Calculated properties

compound & space group & theory & result \\
\hline
tetragonal CaSc3Ga4 & P4/mmm, no. 123 & r2SCAN & mean Bader charge (Ca) 1.24 e; mean Bader charge (Sc) 1.39 e; mean Bader charge (Ga) -1.36 e \\
PbLa2Cl8 & C2/m & r2SCAN+rVV10 & distance to the next valence band 0.38 eV \\
Fd-3m Lu2Sn2O7(110) on P-43m Cu3VS4(110) & - & r2SCAN+rVV10 & shortest distance across 1.87 Å \\
rhombohedral Mn2Pd4AlSn & R-3m, no. 166 & r2SCAN & density 9.16 g/cm³; energy above competing phases 9 meV/atom; cohesive energy 4.34 eV/atom; states at Fermi level 0.33 per eV per atom \\
CaPd3F9 & Cc & r2SCAN & energy above hull 98 meV/atom; cohesive energy 3.70 eV/atom; density 4.73 g/cm³ \\
Rb2LaYO4 & P2/m & SevenNet-l3i5+D3(BJ) (machine-learned potential) & bulk modulus 78 GPa \\
rhombohedral Ba3Al2(HPO3)6 & R-3, no. 148 & r2SCAN & energy above hull 0.0 meV/atom; cohesive energy 5.21 eV/atom; density 3.58 g/cm³ \\
orthorhombic CuP4S3I & Cmce, no. 64 & r2SCAN+rVV10 & mean Bader basin volume (Cu) 14.7 Å³; mean Bader basin volume (P) 19.6 Å³; mean Bader basin volume (S) 28.0 Å³; mean Bader basin volume (I) 40.3 Å³ \\